Simulation summary

HSE06 predicts that Ba2FeO4(011) surface (P21/c) (outermost layer O, subsurface BaO2, from the bulk band edges) has a surface electron affinity of 2.6 eV.
PBEsol+DMFT gives CoPd7 (Fm-3m) a maximum long-time d-shell magnetic moment in the paramagnetic phase of 1.946 μ_B and a maximum instantaneous local moment of a d shell of 2.009 μ_B.